Simulation summary

the RPA on formation and cohesion (on PBEsol's orbitals) predicts that MgS2 in Pa-3 has an energy of formation from the elements within the RPA of -1.17 eV per atom and an atomisation energy per atom within the random phase approximation (RPA) of 3.42 eV per atom. PET-MAD-S 1.6 (machine-learned potential) predicts that L12 Al3Sc has a lowest ω_opt(Γ) (< 0 if imaginary) of 222.8 cm⁻¹.